Calculated properties

ErLiS<sub>2</sub> (R-3m) was studied in rev-vdW-DF2, where its unit cell volume (hexagonal axes, Z = 6) equals 473.5 Å³.
InPd<sub>2</sub>Ti<sub>2</sub> (P4/mbm) was studied in r2SCAN, where its volume of the unit cell equals 169.3 Å³ and its number of atoms in the cell equals 10.
Mg<sub>2</sub>NiRh (P4/mmm) was studied in r2SCAN+rVV10, where its unit cell volume (4 atoms) equals 56.30 Å³ and its volume per atom equals 14.08 Å³.
Within r2SCAN, ZnIrY<sub>2</sub> (P4/mmm) is found to have a unit cell volume (4 atoms) of 85.06 Å³ and a volume per atom of 21.26 Å³.
Within PBEsol, TiHfSn<sub>2</sub>O<sub>6</sub> (I4mm) is found to have a volume of the conventional unit cell of 265.7 Å³ and a number of formula units Z of 2.
SrRbGe<sub>2</sub> (Cmcm) was studied in r2SCAN, where its unit cell volume (16 atoms) equals 534.2 Å³.
Cd6S2Se3Te (Pm) was studied in Stillinger-Weber (force field), where its cell volume (12 atoms) equals 331.9 Å³.
AuAgCs<sub>2</sub>Cl<sub>5</sub>F (Fmm2) was studied in PET-MAD-S 1.6+D3(BJ) (machine-learned potential), where its cell volume equals 1095 Å³ and its number of formula units Z equals 4.
ordered Cd<sub>0.25</sub>Zn<sub>0.75</sub>Te (P-43m) was studied in HSE06, where its conventional cell volume (8 atoms) equals 244.2 Å³.
Within vdW-DF3-opt2, Bi<sub>2</sub>Se<sub>3</sub> (P-3c1) is found to have a cell volume V of 2117 Å³ and a number of formula units Z of 14.
Within WC, B2 CoAl (Pm-3m) is found to have a unit cell volume of 22.70 Å³, a number of formula units Z of 1 and a volume per atom of 11.35 Å³.
Within PBEsol, Si<sub>2</sub>PN (P2/m) is found to have a unit-cell volume (8 atoms) of 130.3 Å³.
Within HSE06, GaSc<sub>5</sub>N<sub>6</sub> (C2/m) is found to have a volume of the unit cell (24 atoms) of 266.0 Å³.
Lu<sub>2</sub>O<sub>3</sub> (Pnma) was studied in SevenNet-0+D3(BJ) (machine-learned potential), where its unit cell volume equals 231.3 Å³ and its number of atoms in the cell equals 20.
Within r2SCAN, ZB GaAs is found to have a unit cell volume of 182.1 Å³, a number of atoms in the cell of 8 and a volume per atom of 22.76 Å³.
Chevrel-type Mo<sub>6</sub>NaS<sub>8</sub> was studied in r2SCAN, where its cell volume V (hexagonal axes) equals 836.1 Å³ and its number of formula units Z equals 3.